compound, symmetry, case, method, remark, result
YMoB4, Pbam, "Mo vacancy, in the growth that favours it most", r²SCAN with HSE06 band edges, further charges may be stable, ΔEf(q = -1) with the Fermi energy at the VBM 4.04 eV; ΔEf(q = -2) with the Fermi energy at the VBM 4.14 eV; ΔEf(q = -3) with the Fermi energy at the VBM 4.84 eV; ΔEf(q = -4) with the Fermi energy at the VBM 6.01 eV
CdK2O2, Pbcn, "O self-interstitial (O_i), growth conditions giving the lowest defect formation energy", r²SCAN with HSE06 band edges, -, ΔEf(q = 0) with the Fermi energy at the VBM 1.06 eV; ΔEf(q = -1) with the Fermi energy at the VBM 3.38 eV; ΔEf(q = -2) with the Fermi energy at the VBM 5.87 eV